| Crystal | Space group | Method | Distance to the next valence band [eV] |
|---|---|---|---|
| BaLaAgTe$_3$ | #11 | r2SCAN+rVV10 | 0.11 |
| Cs3PO4 | Pnma | DFT-r2SCAN | 0.00 |
| Rb$_3$YAc$_2$S$_6$ | #12 | r2SCAN+rVV10 | 0.00 |
| C$_4$H$_4$O$_2$N$_2$ | #2 | r2SCAN+rVV10 | 0.15 |
| Cs$_2$PrSmSe$_4$ | #10 | r2SCAN+rVV10 | 0.00 |
| K3TmSc2O6 | C2/m | DFT-r2SCAN | 0.00 |
| C$_{18}$H$_{14}$OS$_2$ | #2 | r2SCAN+rVV10 | 0.02 |
| CsRbAu$_2$Se$_2$ | #38 | r2SCAN+rVV10 | 1.10 |